{"formula": "m-hafnium(IV) oxide", "case": "S_O-V_O associate", "xc": "r2SCAN", "remark": "S_O–v_O(+6) is lower with its parts further apart; S_O–v_O(+6) has rearranged away from the named sites; S_O–v_O(+6) may not be converged; the host may rearrange around S_O–v_O(+6); a level of S_O–v_O may be missing", "metastable transition level (5+/6+) above Ev [eV]": 0.34}